Crystal	Space group	Theory	Remark	Magnetic moment [μB per formula unit]
FeBPO4(OH)2	P3221	r²SCAN+U	the magnetic order is undecided	4.00